r2SCAN run on La₂AgZn₇ (space group P4̄m2, tetragonal) finished: width of the energy range where the principal components of Re ε differ in sign = 0.00 eV, mean imaginary part of the interband dielectric function from 800 to 2500 nm = 42
r2SCAN run on LaAgIn₂ (space group Cmcm, orthorhombic) finished: width of the energy range where the principal components of Re ε differ in sign = 0.00 eV, mean imaginary part of the interband dielectric function from 800 to 2500 nm = 35